DFT results

Compound & Space group & System & Method & Frequency at which the normalised accumulated lattice thermal conductivity reaches 50% [cm⁻¹] & Frequency at which the normalised accumulated lattice thermal conductivity reaches 90% [cm⁻¹] \\
\hline
SrAl2P2 & P63/mmc & at 600 K & r²SCAN & 75 & 204 \\